crystal; symmetry; method; volume of the unit cell [Å³]; number of formula units Z
BaPtSi3; I4mm; PBEsol; 193.4; 2